formula	symmetry	system	functional	result
chalcopyrite CuBS2	-	(110) biaxial strain, ε = +3%	r²SCAN+D3(BJ)	energy difference ΔE with respect to the unstrained lattice 19.93 meV/atom; ⟨σ∥⟩ (tension positive) 7.361 GPa
BaMgIn3 intermetallic	I-4m2	-0.75% strain applied along the [100] axis	SevenNet-0 (machine-learned potential)	energy difference ΔE with respect to the unstrained lattice 0.159 meV/atom; σ (uniaxial, tension positive) -0.221 GPa
Zr6WPt intermetallic	I4/mmm	-0.8% strain applied along the [110] axis	PET-MAD-S 1.6 (machine-learned potential)	energy difference ΔE with respect to the unstrained lattice 0.422 meV/atom; σ (uniaxial, tension positive) -0.814 GPa
antiperovskite Sr3NSb	-	(001) biaxial strain, ε = -3%	AM05	energy difference ΔE with respect to the unstrained lattice 20.07 meV/atom; ⟨σ∥⟩ (tension positive) -4.100 GPa